Calculated properties

When RbOs<sub>2</sub>P<sub>2</sub> (No. 139) is calculated with r²SCAN+rVV10, the unit-cell volume (Z = 2) is 209.1 Å³.

We ran PBE+U on Mg<sub>2</sub>Co<sub>2</sub>Ta<sub>2</sub>O<sub>9</sub> (No. 165) and found that its unit-cell volume (30 atoms) is 333.6 Å³.

We ran r2SCAN on Mg<sub>2</sub>AgAlS<sub>4</sub> (No. 42) and found that its unit-cell volume (32 atoms) is 700.1 Å³.

When K2CuCo2(SH)S3 (Aem2) is calculated with r2SCAN, the unit-cell volume (40 atoms) is 773.6 Å³ and the volume per atom is 19.34 Å³.

When HfAlC<sub>2</sub> (No. 123) is calculated with PET-OMat-S (machine-learned potential), the unit-cell volume is 45.83 Å³ and the number of formula units Z is 1.

When AsNO (No. 24) is calculated with HSE06, the unit-cell volume is 181.8 Å³ and the number of atoms in the cell is 12.

When NaB3O5 (Cc) is calculated with PBE, the unit-cell volume (Z = 4) is 479.2 Å³.

When In<sub>4</sub>PAsSb<sub>2</sub> (No. 25) is calculated with PBEsol, the unit-cell volume is 244.3 Å³ and the number of formula units Z is 1.